| crystal | space group | method | remark | result |
|---|---|---|---|---|
| Mg4B6O13 | I-43m | r2SCAN | signs depend on the cell's orientation | Pockels tensor component r41 -0.37 pm/V |
| MgCdTe2 | I-42d, tetragonal | r2SCAN and r2SCAN+rVV10 | signs depend on the cell's orientation | Pockels tensor component r63 -3.88 pm/V; Pockels tensor component r41 -3.58 pm/V |
| monoclinic Cu2SiS3 | Cc | r2SCAN | signs depend on the cell's orientation | Pockels tensor component r53 -1.21 pm/V; Pockels tensor component r13 0.69 pm/V; Pockels tensor component r21 -0.49 pm/V; Pockels tensor component r62 0.31 pm/V |
| Y2Ag2SeS3 | Cm, monoclinic | r2SCAN | signs depend on the cell's orientation | Pockels tensor component r33 1.81 pm/V; Pockels tensor component r51 0.82 pm/V; Pockels tensor component r11 0.80 pm/V; Pockels tensor component r13 0.73 pm/V; Pockels tensor component r53 -0.67 pm/V; Pockels tensor component r42 -0.61 pm/V |
| ZnGa2Te2Se2 | P1, triclinic | r2SCAN and r2SCAN+rVV10 | signs depend on the cell's orientation | Pockels tensor component r62 -0.38 pm/V; Pockels tensor component r21 -0.37 pm/V; Pockels tensor component r53 0.33 pm/V; Pockels tensor component r12 -0.15 pm/V; Pockels tensor component r61 -0.09 pm/V; Pockels tensor component r31 -0.01 pm/V |
| NaSbP2S6 | P21, monoclinic | r2SCAN | signs depend on the cell's orientation | Pockels tensor component r22 -12.0 pm/V; Pockels tensor component r12 -8.91 pm/V; Pockels tensor component r61 -4.97 pm/V; Pockels tensor component r52 4.52 pm/V; Pockels tensor component r41 2.51 pm/V; Pockels tensor component r43 -1.98 pm/V |
| VO2F | Cc | r2SCAN | signs depend on the cell's orientation | Pockels tensor component r33 79.2 pm/V; Pockels tensor component r31 -49.5 pm/V; Pockels tensor component r53 -26.0 pm/V; Pockels tensor component r51 25.6 pm/V; Pockels tensor component r23 19.4 pm/V; Pockels tensor component r42 10.8 pm/V |
| BaAg2SiSe4 | I222 | r2SCAN and r2SCAN+rVV10 | signs depend on the cell's orientation | Pockels tensor component r41 -3.17 pm/V; Pockels tensor component r52 -3.00 pm/V; Pockels tensor component r63 -1.98 pm/V |
| C4H12BKO12Sr | P1 | r2SCAN and r2SCAN+rVV10 | signs depend on the cell's orientation | Pockels tensor component r42 -0.08 pm/V; Pockels tensor component r61 -0.07 pm/V; Pockels tensor component r62 -0.06 pm/V; Pockels tensor component r31 -0.05 pm/V; Pockels tensor component r11 0.04 pm/V; Pockels tensor component r63 0.03 pm/V |
| 27R-silicon carbide | R3m, rhombohedral | r2SCAN | signs depend on the cell's orientation | Pockels tensor component r51 0.27 pm/V; Pockels tensor component r13 0.26 pm/V; Pockels tensor component r33 -0.11 pm/V; Pockels tensor component r22 -0.05 pm/V |